DFT results

SiPN3 [P2_1] / r2SCAN meta-GGA (remark: signs depend on the cell's orientation) / ions' part of the Pockels coefficient (r22): -0.47 pm/V / ions' part of the Pockels coefficient (r43): 0.05 pm/V / ions' part of the Pockels coefficient (r32): 0.08 pm/V / ions' part of the Pockels coefficient (r12): 0.11 pm/V / ions' part of the Pockels coefficient (r61): 0.00 pm/V / ions' part of the Pockels coefficient (r41): -0.09 pm/V
Pnma SnS(100) on Fd-3m Si(110), fit 2 / r2SCAN+rVV10 with HSE06 band edges / valence offset (film less substrate): -0.0747 eV / conduction offset (film less substrate): 0.0383 eV
Cs2Li3GaO4 [Ibam] / r2SCAN meta-GGA / electronic permittivity: 3.22 / ionic permittivity: 8.57 / refractive index: 1.79 / birefringence: 0.032 / reflectance below the gap: 0.081 / electronic polarisability: 15.1 Å³ per formula unit
Cr23C6-type Sc2Ni21B6 / r2SCAN meta-GGA / largest atomic moment: 0.44 μB / magnetisation: 0.05 T / size of the spin polarisation at Fermi level: 13 % / lead of parallel spins over the best other order: 10 meV per magnetic atom
NiFeO(PO4) [Pnma], at 600 K / r2SCAN+U / frequency below which heat is carried (50%): 67 cm-1 / frequency below which heat is carried (90%): 232 cm-1
Rb2Hg7 [P-3m1] / r2SCAN meta-GGA / mean Bader charge (Rb): 0.76 e / mean Bader charge (Hg): -0.22 e
Fe5Pt4Ni [Pmmm] / MACE-MPA-0 (machine-learned potential) / formation energy: -0.2 eV/atom
Be2GeSiP4 [I-4], point defect As_Si, in the growth that favours it most / r2SCAN with HSE06 band edges / formation energy with Fermi level in mid gap: 0.88 eV
MnSiON [Pca2_1] / r2SCAN meta-GGA / states at the Fermi level per eV per atom of its element (Mn 3d): 0.045 / states at the Fermi level per eV per atom of its element (Si 3p): 0.026 / states at the Fermi level per eV per atom of its element (O 2p): 0.010 / states at the Fermi level per eV per atom of its element (N 2p): 0.030
Aurivillius-phase SrBi4Ti4O15 [Cmc2_1] / G0W0@r2SCAN, before the exciton / theoretical band gap by G0W0, before the exciton: 4.33 eV
Y2Pt6B [Fm-3m] / vdW-DF / theoretical band gap: 0.0 eV
MnPdTeO6 [P-31c], (10-12) surface, ending in 2 O over 2 O and PdTe, from the bulk band edges / r2SCAN+U / surface ionization energy: 7.0 eV